DFT results

Crystal  Space group  Method  Remark  Result
ZnAl2B2ON4  P21  r2SCAN meta-GGA  -  energy above competing phases 36 meV/atom
Cu3PdO4  Cmmm, no. 65  r²SCAN+U  -  energy above competing phases 10 meV/atom
MgHf3Mo  P3, no. 143  r2SCAN meta-GGA  -  energy above competing phases 36 meV/atom; cohesive energy 5.30 eV/atom; states at Fermi level 0.57 per eV per atom
omega-WB2  -  r2SCAN meta-GGA  with spin-orbit coupling  energy above competing phases 46 meV/atom
RuAs4  C2/c, no. 15  r²SCAN+rVV10  -  energy above competing phases 47 meV/atom
Mg2Sc2O5  Cmcm, no. 63  r2SCAN meta-GGA  -  energy above competing phases 73 meV/atom
SrSn2Sb2As4  P-3m1, no. 164  r2SCAN meta-GGA  -  energy above competing phases 22 meV/atom; states at Fermi level 0.04 per eV per atom
CrTi2V2O8  P1, no. 1  r²SCAN+U  -  energy above competing phases 18 meV/atom
Ba8Pd8O23  P-1, no. 2  r²SCAN+U  -  energy above competing phases 31 meV/atom
SrAu2SiSe4  I222, no. 23  r²SCAN+rVV10  with spin-orbit coupling  energy above competing phases 60 meV/atom
In12Ga4BiP15  P-4m2, no. 115  r2SCAN meta-GGA  -  energy above competing phases 28 meV/atom